Computed values

- graphite (C) (space group P63/mmc): rev-vdW-DF2 unit cell volume (4 atoms) 34.63 Å³
- Ba2LaNbO6 (space group No. 12): DFT (PBE) unit cell volume 328.4 Å³, number of atoms in the cell 20
- Na2HgBi (space group No. 63): DFT (r2SCAN) unit cell volume (16 atoms) 457.3 Å³
- cubic CsSnI3: PET-MAD-S 1.6 (machine-learned potential) unit cell volume (Z = 1) 240.9 Å³, volume per atom 48.18 Å³